{"formula": "Mn3FeGe2", "sg": "Ibam", "xc": "r2SCAN, harmonic", "lowest zone-center optical phonon frequency from r2SCAN (imaginary modes shown as negative) [cm-1]": 40, "r2SCAN maximum zone-center phonon frequency without the nonanalytic correction [cm-1]": 310, "lowest phonon frequency at cell-doubling wave vectors from r2SCAN (negative values denote imaginary modes) [cm-1]": 16, "largest imaginary phonon frequency (r2SCAN, given as negative, 0 if none) [cm-1]": 0, "maximum phonon frequency (r2SCAN) [cm-1]": 314, "average phonon frequency (r2SCAN) [cm-1]": 178}
{"formula": "CuCd2GaSe4", "sg": "I-42m", "xc": "r2SCAN, harmonic", "lowest zone-center optical phonon frequency from r2SCAN (imaginary modes shown as negative) [cm-1]": 50, "r2SCAN maximum zone-center phonon frequency without the nonanalytic correction [cm-1]": 229, "lowest phonon frequency at cell-doubling wave vectors from r2SCAN (negative values denote imaginary modes) [cm-1]": 37, "largest imaginary phonon frequency (r2SCAN, given as negative, 0 if none) [cm-1]": 0, "maximum phonon frequency (r2SCAN) [cm-1]": 245, "average phonon frequency (r2SCAN) [cm-1]": 136}
{"formula": "cubic Ti2C", "xc": "r2SCAN, harmonic", "lowest zone-center optical phonon frequency from r2SCAN (imaginary modes shown as negative) [cm-1]": 224, "r2SCAN maximum zone-center phonon frequency without the nonanalytic correction [cm-1]": 721, "lowest phonon frequency at cell-doubling wave vectors from r2SCAN (negative values denote imaginary modes) [cm-1]": 105, "largest imaginary phonon frequency (r2SCAN, given as negative, 0 if none) [cm-1]": 0, "maximum phonon frequency (r2SCAN) [cm-1]": 721, "average phonon frequency (r2SCAN) [cm-1]": 379}
{"formula": "Sr2SiS4", "sg": "P21/m", "xc": "r2SCAN+rVV10, harmonic", "lowest zone-center optical phonon frequency from r2SCAN (imaginary modes shown as negative) [cm-1]": -15, "r2SCAN maximum zone-center phonon frequency without the nonanalytic correction [cm-1]": 547, "lowest phonon frequency at cell-doubling wave vectors from r2SCAN (negative values denote imaginary modes) [cm-1]": 18, "largest imaginary phonon frequency (r2SCAN, given as negative, 0 if none) [cm-1]": -15, "maximum phonon frequency (r2SCAN) [cm-1]": 575}
{"formula": "Y4S5", "sg": "I4/m", "xc": "r2SCAN+rVV10, harmonic", "lowest zone-center optical phonon frequency from r2SCAN (imaginary modes shown as negative) [cm-1]": 114, "r2SCAN maximum zone-center phonon frequency without the nonanalytic correction [cm-1]": 304, "lowest phonon frequency at cell-doubling wave vectors from r2SCAN (negative values denote imaginary modes) [cm-1]": 63, "largest imaginary phonon frequency (r2SCAN, given as negative, 0 if none) [cm-1]": 0, "maximum phonon frequency (r2SCAN) [cm-1]": 320, "average phonon frequency (r2SCAN) [cm-1]": 202}
{"formula": "D8m Mo5Si3", "xc": "r2SCAN, harmonic", "lowest zone-center optical phonon frequency from r2SCAN (imaginary modes shown as negative) [cm-1]": 141, "r2SCAN maximum zone-center phonon frequency without the nonanalytic correction [cm-1]": 483, "lowest phonon frequency at cell-doubling wave vectors from r2SCAN (negative values denote imaginary modes) [cm-1]": 84, "largest imaginary phonon frequency (r2SCAN, given as negative, 0 if none) [cm-1]": 0, "maximum phonon frequency (r2SCAN) [cm-1]": 483, "average phonon frequency (r2SCAN) [cm-1]": 246}